Simulation summary

r²SCAN run on ZrVGa (space group I4/mmm) finished: unit cell volume (Z = 4) = 206.0 Å³
GGA-PBE run on rhombohedral Sb finished: unit cell volume (hexagonal axes) = 191.3 Å³, number of atoms in the cell = 6
GGA-PBEsol run on PtIn4 (space group Pm-3m) finished: unit cell volume = 136.2 Å³, number of atoms in the cell = 5
r²SCAN run on Sc2In2Zr2N3 (space group P-3m1) finished: unit cell volume (9 atoms) = 139.4 Å³, volume per atom = 15.49 Å³
r²SCAN run on Y3Ni7Ge4 (space group C2/m) finished: unit cell volume = 423.9 Å³, number of formula units Z = 2
PET-OMat-S (machine-learned potential) run on Ru2Cu (space group R32) finished: unit cell volume (hexagonal axes, Z = 6) = 239.3 Å³
r2SCAN+rVV10 run on Li3TlTh2Te6 (space group C2/m) finished: unit cell volume = 751.4 Å³, number of formula units Z = 2, volume per atom = 31.31 Å³
r2SCAN+rVV10 run on C13H20BrNO2 (space group P-1) finished: unit cell volume = 667.5 Å³, number of atoms in the cell = 74
r2SCAN+U run on NbVCl6 (space group R-3) finished: unit cell volume (hexagonal axes, 24 atoms) = 555.4 Å³
GGA-PBE run on YAl3N4 (space group Cm) finished: unit cell volume (16 atoms) = 199.5 Å³
GGA-PBEsol run on Eu5Pd2 (space group C2/c) finished: unit cell volume = 825.2 Å³, number of atoms in the cell = 28
HSE run on Mo2Ge (space group I4/mmm) finished: unit cell volume (Z = 2) = 89.43 Å³, volume per atom = 14.91 Å³
r²SCAN run on ZnCr5Se8 (space group F-43m) finished: unit cell volume = 1182 Å³, number of atoms in the cell = 56
GGA-PBEsol run on Ag2MnCr2S6 (space group C2/m) finished: unit cell volume = 433.2 Å³, number of formula units Z = 2
r²SCAN run on CoNi (space group Pnma) finished: unit cell volume (8 atoms) = 84.87 Å³
GGA-PBEsol run on PbZn4Se5 (space group R3m) finished: unit cell volume (hexagonal axes) = 747.6 Å³, number of formula units Z = 3
GGA-PBEsol run on AuInSn2 (space group R3m) finished: unit cell volume (hexagonal axes, Z = 3) = 308.5 Å³
GGA-PBEsol run on BaAl2ZrO6 (space group Imm2) finished: unit cell volume = 218.2 Å³, number of atoms in the cell = 20
revTPSS run on Ba2ZrGeO6 (space group P4/mmm) finished: unit cell volume = 133.4 Å³, number of atoms in the cell = 10
HSE run on La3LuSe6 (space group Pnnm) finished: unit cell volume = 1091 Å³, number of atoms in the cell = 40
GGA-PBE run on PtNiS2 (space group Pmmm) finished: unit cell volume = 70.35 Å³, number of formula units Z = 1, volume per atom = 17.59 Å³
r2SCAN+D4 run on Cs3K2AgSb2 (space group R-3m) finished: unit cell volume (hexagonal axes) = 990.8 Å³, number of formula units Z = 3
r²SCAN run on CeRhAl4Si2 (space group P4/mmm) finished: unit cell volume = 142.5 Å³, number of atoms in the cell = 8, volume per atom = 17.81 Å³
r²SCAN run on ZrSn3O8 (space group Immm) finished: unit cell volume = 295.4 Å³, number of formula units Z = 2
r2SCAN+rVV10 run on K8Nb8V6O39 (space group P-3m1) finished: unit cell volume (Z = 1) = 894.3 Å³
GFN1-xTB (tight binding) run on ordered InAs0.75Sb0.25 (space group P3m1) finished: unit cell volume = 237.3 Å³, number of atoms in the cell = 8, volume per atom = 29.66 Å³
r²SCAN run on Mn3Fe3Cu2 (space group Pmmm) finished: unit cell volume = 100.6 Å³, number of atoms in the cell = 8
PET-MAD-S 1.6 (machine-learned potential) run on FrRb2I2Br (space group Cm) finished: unit cell volume = 1234 Å³, number of formula units Z = 4
r²SCAN run on TaNbWMo3 (space group P21/m) finished: unit cell volume = 196.4 Å³, number of formula units Z = 2
r²SCAN run on Tb11Au4In9 (space group Cmmm) finished: unit cell volume (48 atoms) = 1211 Å³
MACE-MPA-0 (machine-learned potential) run on CsKCuBrCl6 (space group I-4m2) finished: unit cell volume = 641.6 Å³, number of atoms in the cell = 20
r²SCAN run on Y3Os8B6 (space group Fmmm) finished: unit cell volume = 922.1 Å³, number of atoms in the cell = 68, volume per atom = 13.56 Å³